{"compound": "MnCo2AuN", "space_group": "P4/mmm", "system": "on the lattice of MnCo2CuN", "method": "DFT (r2SCAN)", "remark": "without LO-TO splitting", "maximum zone-center phonon frequency (no LO-TO splitting) [cm-1]": 734}
{"compound": "amorphous AlN", "system": "Au on Al's site, mean over sites", "method": "DFT (r2SCAN)", "remark": "the same calculation in HSE06 failed its lab check in oxides; a learned potential made the glass", "donor level (+/0) above Ev [eV]": 0.10, "acceptor level (0/−) above Ev [eV]": 0.79, "double acceptor level (−/2−) above Ev [eV]": 1.19, "transition level (0/2−) above Ev [eV]": 0.99}
{"compound": "Cd2MgO6W", "space_group": "R3", "system": "shear strain of +3% between the [0001] and [11-20] directions", "method": "evGW0@r2SCAN", "theoretical smallest direct gap [eV]": 4.064}
{"compound": "K4O7Si2Zn", "space_group": "P-1", "method": "hybrid DFT (HSE06)", "theoretical E_gap [eV]": 4.5}
{"compound": "BiSSi", "space_group": "C2/m", "method": "r2SCAN+rVV10", "remark": "doubtful: the k-mesh, or the interpolation on it, may be too coarse", "electronic DOS in a window of about ±0.2 eV centered on the Fermi energy [states/eV per atom]": 0.104}
{"compound": "IrSbTe", "space_group": "Pca2_1", "method": "DFT (PBEsol)", "remark": "without LO-TO splitting", "maximum zone-center phonon frequency (no LO-TO splitting) [cm-1]": 208}
{"compound": "Ga2Lu3Mn3Si", "space_group": "P-62m", "method": "DFT (r2SCAN)", "DOS at EF [per eV per atom]": 0.42}
{"compound": "VMo2Mn", "space_group": "F-43m", "method": "vdW-DF3-opt2", "remark": "without LO-TO splitting", "maximum zone-center phonon frequency (no LO-TO splitting) [cm-1]": 254}
{"compound": "TiMo5PtAl", "space_group": "Pmm2", "system": "neutral Al-on-Ti antisite, 32-atom cell, from the pure elements", "method": "hybrid DFT (HSE06)", "remark": "doubtful: it includes the strain energy of another functional's geometry", "E_f [eV]": 0.5}
{"compound": "BGa2Ir3", "space_group": "Pmm2", "method": "hybrid DFT (HSE06)", "theoretical E_gap [eV]": 0.0}
{"compound": "Al3Sb3Zr10", "space_group": "Fmm2", "method": "DFT (r2SCAN)", "compression modulus [GPa]": 115}
{"compound": "FNSr2", "space_group": "Fd-3m", "system": "nitrogen-site vacancy (VN)", "method": "r2SCAN with HSE06 band edges", "no-phonon line energy for hole trapping by the defect in charge state +1 [eV]": 1.31, "structural relaxation energy after a defect of charge +1 captures a hole [eV]": 0.51, "mean phonon energy ħω for hole capture at q = +1 [meV]": 39, "lower bound on the Huang–Rhys factor S for hole capture in charge state +1": 13.0, "ΔEb (classical, nonradiative hole capture, q = +1) [eV]": 0.32, "Eem (radiative h⁺ capture, initial charge +1) [eV]": 0.80}
{"compound": "Rb3Mn2S4", "space_group": "C2/c", "method": "r2SCAN+rVV10", "zz component of the Mn electric-field-gradient tensor in its principal axis system [×10²¹ V/m²]": 4.31, "ηQ(Mn)": 0.26, "unsigned quadrupole coupling constant (QCC) of Mn [MHz]": 34.4, "highest nuclear quadrupole resonance frequency of manganese [MHz]": 10.2}
{"compound": "AlNaS2", "space_group": "R-3m", "method": "hybrid DFT (HSE06)", "theoretical smallest direct gap [eV]": 4.11}
{"compound": "Fm-3m Cu (100) on Pnma NiGe (001)", "method": "r2SCAN+rVV10", "W_sep [J/m^2]": 2.74, "shortest film–substrate distance [Å]": 2.29, "contact potential difference (CPD) [eV]": 0.0387}
{"compound": "AlSi3Sr4", "space_group": "Pmm2", "method": "DFT (r2SCAN)", "shortest Si–Si bond length [Å]": 2.52, "nearest-neighbour Al–Si distance [Å]": 2.55, "nearest-neighbour Sr–Si distance [Å]": 3.30, "nearest-neighbour Sr–Al distance [Å]": 3.34}
{"compound": "C3Cr4Ga3Ti2", "space_group": "C2/c", "method": "DFT (r2SCAN)", "occupation n_4p per Ga atom": 2.3, "centre of gravity of the occupied Ga 4p states with respect to the Fermi energy [eV]": -3.57, "occupation n_2p per C atom": 3.3, "centre of gravity of the occupied C 2p states with respect to the Fermi energy [eV]": -4.58}
{"compound": "Hf2Se3S", "space_group": "Pmn21", "system": "at 300 K", "method": "r2SCAN+rVV10", "lattice thermal conductivity κL in the a direction [W m⁻¹ K⁻¹]": 11, "lattice thermal conductivity κl in the b direction [W m⁻¹ K⁻¹]": 9.5, "c-axis lattice thermal conductivity [W m⁻¹ K⁻¹]": 1.6}
{"compound": "CuAuAl", "space_group": "I4mm", "method": "DFT (r2SCAN)", "compression modulus [GPa]": 149}
{"compound": "HfMoO4", "space_group": "C2/m", "method": "DFT (PBEsol)", "heat of formation [eV/atom]": -2.7}
{"compound": "CH10AlFN2O6P2", "space_group": "Cmcm", "system": "O on F's site", "method": "hybrid DFT (HSE06)", "remark": "further charges may be stable", "acceptor level (0/−) above Ev [eV]": 2.71, "acceptor level (0/−) below Ec [eV]": 4.63}
{"compound": "BiFe2O6Sn", "space_group": "P1", "method": "r2SCAN+U", "C44 [GPa]": 53.8, "C55 [GPa]": 52.8, "C66 [GPa]": 59.4, "C14 [GPa]": 1.8, "C15 [GPa]": 11.6, "C16 [GPa]": -5.2}
{"compound": "Ca2GeSe4", "space_group": "Pnma", "method": "r2SCAN+rVV10", "effective electron mass in the b direction [m_e]": 0.63, "electron effective mass me* along the c direction [m_e]": 1.2, "me*[100] [m_e]": 2.2}
{"compound": "Ge2TeSe6", "space_group": "C2/m", "method": "r2SCAN+rVV10", "frequency of the lowest Γ-point optical mode (negative values denote imaginary frequencies) [cm-1]": 48.31}
{"compound": "CuAu2F8", "space_group": "P21/c", "system": "at 300 K", "method": "DFT (r2SCAN)", "κ-weighted median phonon group velocity for transport along the least conductive direction [km/s]": 0.82, "median lifetime of heat-carrying phonons along the direction of lowest thermal conductivity [ps]": 8.3}
{"compound": "CrF6LiMn", "space_group": "P-31c", "method": "r2SCAN+U", "unsigned quadrupole coupling constant (QCC) of Mn [MHz]": 24.6, "highest nuclear quadrupole resonance frequency of manganese [MHz]": 7.37, "zz component of the Cr electric-field-gradient tensor in its principal axis system [×10²¹ V/m²]": 0.73, "ηQ(Cr)": 0.00, "unsigned quadrupole coupling constant (QCC) of Cr [MHz]": 2.65, "highest nuclear quadrupole resonance frequency of chromium [MHz]": 1.32}
{"compound": "Ag5In", "space_group": "Cmmm", "method": "DFT (r2SCAN)", "Ag-4d N(EF) per eV per Ag atom": 0.044, "In-5s N(EF) per eV per In atom": 0.11, "In-5p N(EF) per eV per In atom": 0.55}
{"compound": "CuLaP2Zn", "space_group": "P3m1", "method": "DFT (r2SCAN)", "compression modulus [GPa]": 90}
{"compound": "α-PtO2", "space_group": "P-3m1", "method": "r2SCAN+rVV10", "bulk-to-shear modulus ratio": 1.51, "speed of longitudinal sound waves [km/s]": 4.11, "transverse sound velocity [km/s]": 2.44, "vm [km/s]": 2.70, "θD [K]": 358, "κ_min [W m⁻¹ K⁻¹]": 0.99}
{"compound": "ordered Sr0.5Ca0.5AlSiO4F", "space_group": "C2", "system": "biaxially strained by -0.75% in the (010) plane", "method": "DFT (r2SCAN)", "frequency of the lowest Γ-point optical mode (negative values denote imaginary frequencies) [cm-1]": 72.23, "orientationally averaged electronic relative permittivity εr,∞": 2.796, "long-wavelength index of refraction (isotropic average)": 1.672}
{"compound": "Hf3Si2", "space_group": "P4/mbm", "method": "DFT (r2SCAN)", "a-axis thermal pressure coefficient at 300 K [MPa/K]": 3.2, "temperature derivative of thermal pressure in the b direction at 300 K [MPa/K]": 3.2, "thermal pressure coefficient along the c axis at 300 K [MPa/K]": 2.9}
{"compound": "Pb3FeF9·H2O", "space_group": "P-1", "method": "r2SCAN+U", "C24 [GPa]": 1.9, "C25 [GPa]": 2.1, "C26 [GPa]": 4.3, "C34 [GPa]": 0.3, "C35 [GPa]": 6.6, "C36 [GPa]": 0.0}